Calculated properties

With PBE, we obtain for Rb in P1 a cell volume V (8 atoms) of 728.5 Å³ and a volume per atom of 91.07 Å³. With r2SCAN, we obtain for AgGaSe2 in Pmn21 a cell volume V of 201.8 Å³, a number of atoms in the cell of 8 and a volume per atom of 25.22 Å³. With PBEsol, we obtain for Sc2HfC2 in Immm a cell volume V of 149.3 Å³, a number of formula units Z of 2 and a volume per atom of 14.93 Å³. With r2SCAN+D4, we obtain for Bi3SBr7 in P3m1 a cell volume V of 374.2 Å³ and a number of formula units Z of 1. Calculations on Mo3Se4 in R-3m with rVV10 (remark: not the ground state) yield a cell volume V (hexagonal axes) of 462.1 Å³, a number of formula units Z of 3 and a volume per atom of 22.01 Å³. With r2SCAN, we obtain for BiAu2Ca4P in P2/m a cell volume V (Z = 1) of 198.4 Å³. With r2SCAN+rVV10, we obtain for HgCl in P62 a cell volume V (12 atoms) of 321.4 Å³ and a volume per atom of 26.78 Å³. Calculations on Co3Ni4Ir2 in C2/m with r2SCAN yield a cell volume V of 209.5 Å³, a number of atoms in the cell of 18 and a volume per atom of 11.64 Å³. With r2SCAN, we obtain for LaUO2CN2 in Cm a cell volume V (Z = 2) of 225.3 Å³. Calculations on BaSrBi2NiTe2O12 in R3 with SevenNet-l3i5 (machine-learned potential) yield a cell volume V (hexagonal axes) of 782.9 Å³ and a number of formula units Z of 3. With PBE, we obtain for Pb7Sn2Si in R3m a cell volume V (hexagonal axes, 30 atoms) of 1196 Å³ and a volume per atom of 39.88 Å³. With PET-OMat-S (machine-learned potential), we obtain for Ni4Pt in R-3m a cell volume V (hexagonal axes, Z = 3) of 180.6 Å³.